Calculated properties

Within PBEsol+DMFT, Ta2MoPt (P4/mmm) is found to have an electronic specific heat coefficient of 8.892 mJ/(mol K²). Within r2SCAN, glassy N₄₀W₁₀Zr₅₀ (remark: a learned potential made the glass; some cells are partly ordered) is found to have a S_vib(300 K) of 2.93 k_B per atom and a zero-point vibrational energy of 52.9 meV per atom. Pr3HfAs2F7 (P-3) was studied in a learned potential, harmonic, at constant volume, on a structure that the potential relaxed and DFT didn't, where its lattice specific heat C_v at 298 K (harmonic phonons, ML potential) equals 290 J/(mol K). Within r2SCAN, Sr₁₀Ge₆F (I4̄2m, #121) is found to have an E_hull of 3 meV per atom, a cohesion energy of 3.46 eV/atom, a N(E_F) of 0.49 per eV per atom, a bare electronic specific heat coefficient γ of 19.5 mJ/(mol K²) and a mass density of 4.26 g/cc. Li₁₄Cu₂S₉ (P3̄, #147) was studied in r2SCAN, where its E_hull equals 59 meV per atom, its cohesion energy equals 3.52 eV/atom, its N(E_F) equals 0.33 per eV per atom, its bare electronic specific heat coefficient γ equals 19.5 mJ/(mol K²) and its mass density equals 2.08 g/cc. Within r2SCAN+rVV10, MgAl₂Te₂Se₂ (P1, #1) is found to have a vibrational entropy S_vib at T = 50 K of 36.4 J/(mol K), a vibrational entropy S_vib at T = 100 K of 91.7 J/(mol K), a vibrational entropy S_vib at T = 200 K of 178.5 J/(mol K), a vibrational entropy S_vib at T = 298 K of 240.1 J/(mol K), a vibrational entropy S_vib at T = 600 K of 356.3 J/(mol K) and a vibrational entropy S_vib at T = 1000 K of 444.5 J/(mol K). Ag2Ga with Pb on 4 of 9 Ga sites was studied in r2SCAN (remark: it fails the test of stability), where its reaction volume change ΔV/V_0 (elements → compound) equals -3.33 %, its heat of formation (ΔH_form) equals 0.0742 eV/atom and its formation energy relative to competing phases equals 0.080 eV/atom. Within PBEsol+DMFT, NiV₂S₄(001) surface (C2/m, #12) (10.4 Å thin film) is found to have an electronic specific heat coefficient of 23.310 mJ/(mol K²). Within r2SCAN, La₅Co₂Cu₂ (Ima2, #46) is found to have an E_hull of 118 meV per atom, a cohesion energy of 4.09 eV/atom, a N(E_F) of 0.81 per eV per atom, a bare electronic specific heat coefficient γ of 17.19 mJ/(mol K²) and a mass density of 6.92 g/cc. Within PBEsol+DMFT, BaNiLiGa (R3m, #160) is found to have an electronic specific heat coefficient of 10.004 mJ/(mol K²). Within r2SCAN, Mg₂AsN₃ (Cmc2₁, #36) is found to have a lowest optical-branch frequency at the BZ center (negative for an imaginary mode) of 189.8 cm-1, an average linear thermal expansion coefficient at 300 K of 4.390 10⁻⁶/K, a Grüneisen parameter at 300 K of 0.792, a C_p at 300 K of 102.96 J/(mol K) and an entropy S at T = 298.15 K of 83.76 J/(mol K). Within r2SCAN, Ti₅NbSn₂ (I4/mmm, #139) is found to have an E_hull of 82 meV per atom, a cohesion energy of 4.82 eV/atom, a N(E_F) of 0.75 per eV per atom, a bare electronic specific heat coefficient γ of 14.24 mJ/(mol K²), a mass density of 6.50 g/cc and a formation enthalpy with spin-orbit coupling of -0.269 eV/atom. Within r2SCAN, La₂Rh₃PtGe₄ (P4̄m2, #115) is found to have an E_hull of 52 meV per atom, a cohesion energy of 5.48 eV/atom, a N(E_F) of 0.54 per eV per atom, a bare electronic specific heat coefficient γ of 12.7 mJ/(mol K²), a mass density of 9.49 g/cc and a formation enthalpy with spin-orbit coupling of -0.942 eV/atom. Within r2SCAN+rVV10, amorphous Ge32S38Te30 (remark: a learned potential made the glass) is found to have a S_vib(300 K) of 4.51 k_B per atom and a zero-point vibrational energy of 32.9 meV per atom. Within r2SCAN, HfPt₆Ga (P4/mmm, #123) is found to have an E_hull of 0.0 meV per atom, a cohesion energy of 6.24 eV/atom, a N(E_F) of 0.50 per eV per atom, a bare electronic specific heat coefficient γ of 9.44 mJ/(mol K²), a mass density of 18.98 g/cc and a formation enthalpy with spin-orbit coupling of -0.796 eV/atom. Within r2SCAN, quasi-harmonic to first order, at constant pressure, with the electrons' part, if any, CmO₂ (Fm3̄m, #225) is found to have a constant-pressure heat capacity C_p at 300 K computed with the r2SCAN functional of 2.69 k_B per atom.